## PtSn$_{2}$S$_{6}$ (space group C2/m)
DD-r2SCANH results
calculated smallest direct gap: 2.532 eV

## antarcticite (CaCl$_{2}$·6H$_{2}$O)
r2SCAN+rVV10 and r2SCAN results
largest longitudinal e: 0.02 C/m²
largest longitudinal d: 1.2 pC/N
largest shear d: 2.9 pC/N
size of hydrostatic d: 0.0 pC/N
largest longitudinal g: 23.7 mV m/N
largest thickness coupling k2: 0.0 %

## HgCu$_{2}$SiSe$_{3}$S (space group Cm)
r²SCAN results
density: 5.99 g/cm³
energy above competing phases: 11 meV/atom
cohesive energy: 3.32 eV/atom

## Ti$_{0.5}$Hf$_{0.5}$B$_{2}$ (space group P6/mmm), random alloy
r²SCAN results
volume: 9.2 Å³/atom

## GaSr$_{3}$P$_{3}$ (space group Cmce), electrons
HSE06 + spin-orbit coupling results
Seebeck coefficient at 900 K (doping 1e+18 per cm³): -571 μV/K
Seebeck coefficient at 900 K (doping 1e+19 per cm³): -375 μV/K
Seebeck coefficient at 900 K (doping 1e+20 per cm³): -195 μV/K
Seebeck coefficient at 900 K (doping 1e+21 per cm³): -74 μV/K

## ordered Sn$_{0.2}$Ge$_{0.8}$Te$_{0.8}$Se$_{0.2}$ (space group R3m)
HSE06 + spin-orbit coupling results
undoped Seebeck coefficient (a, 300 K): 241 μV/K
undoped Seebeck coefficient (a, 600 K): 99 μV/K
undoped Seebeck coefficient (a, 900 K): 48 μV/K

## Rb3BiO4 (space group R3c)
AMSET (on r2SCAN's bands) results
mobility of electrons in the photodiode: 7.3 cm²/(V s)
mobility of holes in the photodiode: 0.0 cm²/(V s)

## WNa$_{5}$SbSe$_{8}$ (space group I$\bar{4}$m2)
r2SCAN+rVV10 results
magnetic moment: 0.00 μB/atom

## ordered BaAuAs$_{0.5}$P$_{0.5}$ (space group P$\bar{6}$m2)
r2SCAN+rVV10 results
mean Bader charge (Ba): 1.37 e
mean Bader charge (Au): -0.59 e
mean Bader charge (As): -0.71 e
mean Bader charge (P): -0.85 e

## La$_{3}$Ge$_{5}$ (space group Fdd2)
r²SCAN results
plasma frequency: 2.00 eV
rms Fermi velocity: 2.74 ×10⁵ m/s
resistivity times mean free path: 36.9 ×10⁻¹⁶ Ω m²
lowest plasma frequency: 1.64 eV
highest plasma frequency: 2.52 eV
resistivity times mean free path along best axis: 25.9 ×10⁻¹⁶ Ω m²

## B1 lanthanum monosulphide, (111) face, S termination above La and, on the other side, La termination above S
r2SCAN+rVV10 results
mean surface energy: 1.53 J/m²
mean tensile surface stress averaged over directions: -0.3 N/m

## UKCl$_{6}$ (space group C2)
r2SCAN+U results
site moments (U): 1.11 μB

## ZrYSbO$_{6}$ (space group P312)
GGA-PBEsol results
lowest optical phonon at the zone centre (negative if imaginary): 86.58 cm⁻¹

## amorphous Sb26Ge20Se54
r2SCAN+rVV10 results
remark: a learned potential made the glass; its conductivities tend to be high
Cahill-Pohl minimum thermal conductivity at 300 K: 0.29 W/(m K)
Cahill-Pohl minimum thermal conductivity at high temperature: 0.29 W/(m K)
longitudinal speed of sound: 2.38 km/s
transverse speed of sound: 1.31 km/s

## ordered Sn$_{0.4}$Si$_{0.1}$Ge$_{0.5}$ (space group R3m)
GGA-PBEsol results
formation energy: 0.08 eV/atom

## Ta$_{3}$O$_{6}$N (space group Cm)
r²SCAN results
nearest neighbours (Ta–O): 1.83 Å
nearest neighbours (Ta–N): 1.93 Å

## CdPb$_{2}$SeTe$_{2}$ (space group P3m1), (11$\bar{2}$0) face, 6.6 Å thick
GGA-PBEsol results
surface ionization energy: 4.74 eV

## Ca3Ge5 (space group P-62m)
r²SCAN results
permittivity at 633 nm (ε1): 12
permittivity at 633 nm (ε2): 23

## tetragonal Al2 Bi1 Sb1 (space group I-42d, #122)
r2SCAN+rVV10 results
density: 5.24 g/cm³
energy above competing phases: 14 meV/atom
cohesive energy: 3.31 eV/atom

## ordered Mo$_{0.25}$W$_{0.75}$Te$_{2}$ (space group Cm)
rVV10 results
density of states within about 0.4 eV of the Fermi level: 0.307 states/eV per atom
energy relative to the Pm order: -0.332 meV/atom

## C$_{14}$H$_{9}$ClN$_{2}$O$_{2}$S (space group P$\bar{1}$)
HSE results
calculated band gap: 3.01 eV

## UAg$_{3}$Sr$_{2}$S$_{6}$ (space group C2/m)
r²SCAN results
largest spin moment within a sphere: 1.24 μB

## AlGaBaSe$_{4}$ (space group P4/nbm), electrons
HSE06 + spin-orbit coupling results
Seebeck coefficient at 900 K (doping 1e+18 per cm³): -505 μV/K
Seebeck coefficient at 900 K (doping 1e+19 per cm³): -310 μV/K
Seebeck coefficient at 900 K (doping 1e+20 per cm³): -143 μV/K

## Sn$_{3}$AlCa$_{4}$ (space group I4/mcm)
r²SCAN results
electrons per atom (filled shells, Al 3p): 2.1
band centre from the Fermi level (filled shells, Al 3p): -4.23 eV
electrons per atom (filled shells, Sn 5s): 1.6
band centre from the Fermi level (filled shells, Sn 5s): -7.37 eV
electrons per atom (filled shells, Sn 5p): 3.9
band centre from the Fermi level (filled shells, Sn 5p): -2.07 eV

## Pr5Ni19 (space group R-3m)
r²SCAN results
volume: 14.4 Å³/atom

## tetrabasic lead sulfate (Pb$_{5}$O$_{4}$(SO$_{4}$)), O monovacancy (V$_{O}$), lattice site 4e (0.14, 0.67, 0.21), growth environment where the defect forms most readily
r2SCAN with HSE06 band edges results
remark: further charges may be stable
formation energy with Fermi level in mid gap: 0.74 eV

## NiFeNb$_{4}$ (space group P4/mcc)
r²SCAN results
plasma frequency: 3.07 eV
rms Fermi velocity: 2.48 ×10⁵ m/s
resistivity times mean free path: 14.4 ×10⁻¹⁶ Ω m²
lowest plasma frequency: 2.98 eV
highest plasma frequency: 3.25 eV
resistivity times mean free path along best axis: 12.9 ×10⁻¹⁶ Ω m²

## AlCdCuS$_{3}$ (space group Cm)
HSE results
magnetic moment: 0.00 μB/atom

## NaLiCO3 (space group P-6)
HSE results
calculated band gap: 6.54 eV

## TiGeSb (space group P4/nmm)
r²SCAN results
formation energy: -0.45 eV/atom

## Bi(0001)/Al-terminated 211 MAX-structured Ti$_{2}$AlC(0001)
r2SCAN+rVV10 results
work of separation: 0.78 J/m²
work of adhesion (at most twice the metal's surface energy): 0.62 J/m²
contact angle: 0 degrees
spacing: 2.58 Å

## Au$_{2}$PtY (space group Cmcm)
r²SCAN results
mean Bader charge (Y): 1.90 e
mean Bader charge (Pt): -0.75 e
mean Bader charge (Au): -0.57 e